Compound & Symmetry & Method & Result \\
\hline
intermetallic RhPt$_7$Cu$_4$ & P$\bar{3}$m1, no. 164 & r2SCAN meta-GGA & 4d orbital population per Rh atom (occupied states) 8.1; normalized first moment of the occupied Rh 4d projected density of states about E$_F$ -2.75 eV; 5d orbital population per Pt atom (occupied states) 9.0; normalized first moment of the occupied Pt 5d projected density of states about E$_F$ -3.42 eV; 3d orbital population per Cu atom (occupied states) 9.8; normalized first moment of the occupied Cu 3d projected density of states about E$_F$ -2.31 eV \\
Yb$_3$SiO & Pnma, no. 62 & r2SCAN meta-GGA & 2p orbital population per O atom (occupied states) 4.9; normalized first moment of the occupied O 2p projected density of states about E$_F$ -5.99 eV \\
SrAgGa$_2$Ge (strontium silver gallium germanide) & Imm2, no. 44 & r2SCAN meta-GGA & 4s orbital population per Ge atom (occupied states) 1.4; normalized first moment of the occupied Ge 4s projected density of states about E$_F$ -8.84 eV; 4p orbital population per Ge atom (occupied states) 3.3; normalized first moment of the occupied Ge 4p projected density of states about E$_F$ -3.00 eV \\
SrPtN (strontium platinum nitride) & P4/mmm, no. 123 & r2SCAN meta-GGA & 5d orbital population per Pt atom (occupied states) 8.6; normalized first moment of the occupied Pt 5d projected density of states about E$_F$ -3.94 eV; 2p orbital population per N atom (occupied states) 4.4; normalized first moment of the occupied N 2p projected density of states about E$_F$ -4.68 eV \\
La2Pd2Si3 & Cmcm & r2SCAN meta-GGA & 3p orbital population per Si atom (occupied states) 2.8; normalized first moment of the occupied Si 3p projected density of states about E$_F$ -2.97 eV \\
Ti3GaAl2 & Cmmm & r2SCAN meta-GGA & 3d orbital population per Ti atom (occupied states) 3.0; normalized first moment of the occupied Ti 3d projected density of states about E$_F$ -1.40 eV; 4s orbital population per Ga atom (occupied states) 1.1; normalized first moment of the occupied Ga 4s projected density of states about E$_F$ -6.92 eV; 4p orbital population per Ga atom (occupied states) 2.5; normalized first moment of the occupied Ga 4p projected density of states about E$_F$ -3.11 eV \\
SrCaNiF$_6$ (strontium calcium nickel fluoride) & P$\bar{3}$1c, no. 163 & r²SCAN+U & 3d orbital population per Ni atom (occupied states) 8.1; nickel 3d band centre (filled states only, valence band top at zero) -1.35 eV; 2p orbital population per F atom (occupied states) 5.8; fluorine 2p band centre (filled states only, valence band top at zero) -2.41 eV \\
intermetallic La$_3$Pt$_2$Zn$_4$ & C2/m, no. 12 & r2SCAN meta-GGA & 5d orbital population per La atom (occupied states) 2.5; normalized first moment of the occupied La 5d projected density of states about E$_F$ -2.39 eV; 4f orbital population per La atom (occupied states) 0.2; normalized first moment of the occupied La 4f projected density of states about E$_F$ -1.80 eV; 5d orbital population per Pt atom (occupied states) 9.1; normalized first moment of the occupied Pt 5d projected density of states about E$_F$ -3.32 eV \\